Pt2V4CN (space group P-3m1, trigonal) | DFT (r2SCAN) | g(EF) 0.62 per eV per atom
Ti2Ca3O7 (space group Cmc21, orthorhombic), lanthanum at the calcium position (LaCa), site 4a at 0 0.25 0 | r²SCAN with HSE06 band edges (remark: further charges may be stable) | number of unpaired spins in charge state +1 0.00 | number of unpaired spins in charge state 0 1
Ti3MnPd4 (space group P4/mmm) | DFT-LDA | electronic density of states near the Fermi level (within about 0.2 eV) 0.657 states/eV per atom
Cs2In3 (space group I4/mmm) | DFT (r2SCAN) | absorption cross section per unit volume of a small sphere in water from 400 to 700 nm 18 μm²/μm³ | absorption cross section per unit volume of a small sphere in water from 700 to 1350 nm 3.0 μm²/μm³
nickel-palladium amorphous alloy (50 at.% Ni and 50 at.% Pd) | DFT (r2SCAN) (remark: a learned potential made the glass) | mean coordination number (MCN) 12.133 | average bond length d_avg 2.621 angstrom
CdSrCs2I6 (space group P21/c, monoclinic) | r²SCAN+rVV10 | modulus of elasticity in shear 8 GPa | E-modulus 20 GPa
FrYbCuS3 (space group Cmcm) | hybrid DFT (HSE06) | calculated VBM–CBM gap 0.70 eV
La2GeWO8 (space group I-4, tetragonal), holes | HSE06 + SOC | absolute Seebeck coefficient S(T = 300 K) at doping level N = 1e+18 cm⁻³ 769 uV/K | absolute Seebeck coefficient S(T = 300 K) at doping level N = 1e+19 cm⁻³ 570 uV/K | absolute Seebeck coefficient S(T = 300 K) at doping level N = 1e+20 cm⁻³ 372 uV/K | absolute Seebeck coefficient S(T = 300 K) at doping level N = 1e+21 cm⁻³ 178 uV/K
Y8Ge3Se4S (space group R-3m) | DFT (r2SCAN) | g(EF) 0.22 per eV per atom
Pd2Te2SeS (space group P3m1, trigonal), 2D sheet, 1 layer | r²SCAN+D3(BJ) | energy of cleavage 0.93 J/m²
Zn4Se3S (space group P-43m, cubic), vacancy on the zinc sublattice (VZn) | hybrid DFT (HSE06) | E(0/2+) - E_VBM 0.36 eV | E_CBM - E(0/2+) 2.22 eV
MgIn (space group P4/mmm) | DFT (r2SCAN) | average phonon frequency of the Mg atoms 171 cm^-1 | average phonon frequency of the In atoms 82 cm^-1
HgAg2GeSSe3 (space group Cm, monoclinic), -0.5% biaxial strain in the (001) plane | PET-OMAD-S (machine-learned potential) | lowest Γ-point phonon frequency excluding acoustic modes (imaginary reported as negative) 21.88 cm^-1
Li2O (space group Fm-3m), Cd substituting for Li, 2.5% Cd | MVS | calculated maximum gap around the Fermi energy 4.011 eV | calculated gap between the highest occupied and lowest unoccupied levels 0.549 eV; vs experiment: undoped Li2O (Fm-3m): band gap = 8.0 eV (single crystal)
PtSeS on WSTe | r²SCAN+rVV10 with HSE06 band edges (remark: unreliable, as it has next to no gap) | conduction band discontinuity ΔEc (positive if higher in PtSeS) -1.151 eV
Ti4O5 (101) (I4/m) grown on potassium triselenide (110) (Cmc21) | r²SCAN+rVV10 | minimum atom–atom distance between film and substrate 2.41 angstrom | interfacial dipole -0.84 eV